DFT results

cubic strontium lead oxide (Sr6PbO8) in Fm-3m; r²SCAN; cell volume V: 1063 Å³; number of formula units Z: 4; volume per atom: 17.72 Å³
BaPbO2 in R-3m; AM05; cell volume V (hexagonal axes): 295.3 Å³; number of atoms in the cell: 12; volume per atom: 24.61 Å³
cubic Laves phase HfW2; PBEsol; cell volume V (Z = 8): 429.1 Å³
monoclinic CsKC4Bi3Se in Pm; r2SCAN+rVV10; cell volume V (20 atoms): 581.2 Å³
orthorhombic KNa2SbS2Se2 in Fmm2; r²SCAN; cell volume V (32 atoms): 872.0 Å³
MgZnSSe in P3m1; PBEsol; cell volume V (4 atoms): 89.88 Å³
orthorhombic hafnium nickel silicide (HfNiSi2) in Pmn21; r2SCAN+rVV10; cell volume V (Z = 2): 110.5 Å³
monoclinic KErP4O12 in P21; r²SCAN; cell volume V (36 atoms): 465.8 Å³
tetragonal ThOTe (thorium oxytelluride) in P4/nmm; BEEF-vdW (remark: it relaxed far from the starting structure); cell volume V: 147.7 Å³; number of formula units Z: 2; volume per atom: 24.61 Å³
orthorhombic GeHfO4 in Cmmm; SevenNet-0 (machine-learned potential); cell volume V (Z = 2): 134.4 Å³
tetragonal strontium indium germanide (SrIn4Ge3) in P4/mmm; SevenNet-0 (machine-learned potential); cell volume V: 218.6 Å³; number of atoms in the cell: 8
orthorhombic cesium rubidium gold oxide (CsRbAu2O2) in Immm; r²SCAN; cell volume V (24 atoms): 614.9 Å³
boric oxide-II; HSE06; cell volume V: 148.6 Å³; number of formula units Z: 4
tetragonal LuSi2 (lutetium disilicide) in I41/amd; r²SCAN; cell volume V (Z = 4): 218.5 Å³
YLu3O8 in Cm; r²SCAN; cell volume V (24 atoms): 295.2 Å³
Ti3Si in Pnma; r²SCAN; cell volume V: 264.0 Å³; number of atoms in the cell: 16